Calculated properties

strontium calcium palladium oxide SrCaPd2O6 in #38, -2.4% uniaxial strain along [010], other dimensions held / LAK / orientationally averaged effective hole mass (harmonic average) 2.159 m_e
K5H4Cl in Immm / SOGGA (remark: doubtful) / orientationally averaged effective hole mass (harmonic average) 2.149 m_e
HgS3TeZn3 in #156 / EV93 / orientationally averaged effective hole mass (harmonic average) 0.304 m_e
potassium sodium bromide KNa4Br5 in #71 / LAK / orientationally averaged effective hole mass (harmonic average) 1.405 m_e
titanium cobalt iridium antimonide Ti4Co3IrSb4 in #215 / DFT-r2SCAN / orientationally averaged effective hole mass (harmonic average) 0.664 m_e / median energy of optical excitations 3.099 eV
scandium gallium aluminum nitride ScGaAl2N4 in #8 / TASK / orientationally averaged effective hole mass (harmonic average) 1.961 m_e
sodium lithium iodide Na4LiI5 in #71 / DFT-PBEsol / orientationally averaged effective hole mass (harmonic average) 0.738 m_e / modulus of rigidity (Hill average) 9.88 GPa / polycrystalline Young's modulus (Hill) 25.05 GPa / Poisson's ratio (Hill) 0.267 / isotropic aggregate VP 2.833 km/s
Mg2Zn4Se5Te in P3 / DFT-PBEsol / orientationally averaged effective hole mass (harmonic average) 0.313 m_e / modulus of rigidity (Hill average) 20.94 GPa / polycrystalline Young's modulus (Hill) 55.79 GPa / single-crystal elastic constant C11 86.13 GPa / single-crystal elastic constant C12 44.37 GPa / single-crystal elastic constant C13 35.70 GPa
BeZn3SeTe3 in Cm / PBEsol+D3(BJ)+U / orientationally averaged effective hole mass (harmonic average) 0.309 m_e
Ba2GaNbO6 in P4/mmm / DFT-PBEsol (remark: doubtful) / orientationally averaged effective hole mass (harmonic average) 1.444 m_e
nickel platinum oxide NiPt3O8 in #164, +0.75% biaxial strain in the (0001) plane / TASK / orientationally averaged effective hole mass (harmonic average) 2.407 m_e
KNbO3 in Amm2, at 7.5 GPa / TASK (remark: doubtful) / orientationally averaged effective hole mass (harmonic average) 1.334 m_e